Y3RuPt2 (P4/mmm)
functional: r²SCAN
colour parameter L*: 78
CIE a*: 3
b*: 12
C* (CIELAB color): 12

NbAlB4 (No. 191)
functional: r²SCAN
colour parameter L*: 77
CIE a*: 2
b*: 1
C* (CIELAB color): 2

Y3GeTe2 (No. 12)
functional: r2SCAN+rVV10
colour parameter L*: 65
CIE a*: -1
b*: 3
C* (CIELAB color): 3

LaAg3Zn2 (No. 63)
functional: r²SCAN
colour parameter L*: 84
CIE a*: -3
b*: 6
C* (CIELAB color): 7